r2SCAN run on SrLiTeF in P4/nmm finished: cell volume V = 177.1 Å³, number of formula units Z = 2
AM05 run on magnesium telluride in F4̄3m finished: volume of the unit cell (8 atoms) = 270.5 Å³, volume per atom = 33.81 Å³
r2SCAN run on KPbBi in P6̄m2 finished: volume of the conventional unit cell (Z = 1) = 102.6 Å³
PET-OMat-S (machine-learned potential) run on Mo2C in I4/mcm finished: unit cell volume = 141.2 Å³, number of atoms in the cell = 12
r2SCAN+rVV10 run on Sr₃SnTe₄ in Fmm2 finished: volume of the conventional unit cell = 1162 Å³, number of atoms in the cell = 32, volume per atom = 36.32 Å³
PET-OMat-S+D3(BJ) (machine-learned potential) run on YScInN₃ in Imm2 finished: unit cell volume = 153.6 Å³, number of atoms in the cell = 12
SevenNet-l3i5 (machine-learned potential) run on MgScZn₂ in Fm3̄m finished: cell volume V (Z = 4) = 286.8 Å³
PBEsol run on hcp Cu in P63/mmc finished: unit cell volume = 22.57 Å³, number of atoms in the cell = 2
PET-MAD-S 1.6 (machine-learned potential) run on SrPd in R-3m finished: cell volume (hexagonal axes) = 406.4 Å³, number of atoms in the cell = 12
r2SCAN+rVV10 run on Cu₄Mn₁₃Al₁₁Te₃₂ in P4̄ finished: cell volume (60 atoms) = 1801 Å³
r2SCAN run on Zr3Ta6PbSnC7 in P-3m1 finished: volume of the conventional unit cell (36 atoms) = 509.8 Å³
PET-OMat-S (machine-learned potential) run on BeMg₂SeTe₂ in Imm2 finished: unit cell volume (Z = 2) = 333.5 Å³
Stillinger-Weber (force field) run on CdHgSeTe in Pmm2 finished: unit cell volume (4 atoms) = 123.1 Å³, volume per atom = 30.78 Å³
SCAN run on Hf₃ZrO in Pm3̄m finished: unit cell volume (Z = 1) = 90.05 Å³
PBE run on MoGeSi in I4mm finished: conventional cell volume (6 atoms) = 86.83 Å³
TM run on MnFeSi₄ in P4/mmm finished: unit cell volume = 74.19 Å³, number of atoms in the cell = 6
r2SCAN run on TiGe3C4 in P3m1 finished: conventional cell volume = 98.26 Å³, number of atoms in the cell = 8
PBE run on NiAs-type CrSb in P63/mmc finished: unit cell volume (Z = 2) = 82.38 Å³
r2SCAN run on ScAl3GeO8 in Cm finished: volume of the conventional unit cell = 277.6 Å³, number of formula units Z = 2
PBEsol run on ordered Zr₀.₅Ti₀.₅O₂ in Pc finished: unit-cell volume = 129.9 Å³, number of atoms in the cell = 12, volume per atom = 10.83 Å³
r2SCAN run on Y₅Ru₂In in I4/mcm finished: volume of the unit cell = 817.3 Å³, number of formula units Z = 4
vdW-DF-cx run on thallous selenide in P3̄m1 finished: unit cell volume (3 atoms) = 96.68 Å³, volume per atom = 32.23 Å³
PBEsol run on B₂NAs in P3m1 finished: conventional cell volume = 38.64 Å³, number of formula units Z = 1
r2SCAN run on Fe₂O(AsO₄) in I4₁/amd finished: volume of the conventional unit cell = 387.2 Å³, number of atoms in the cell = 32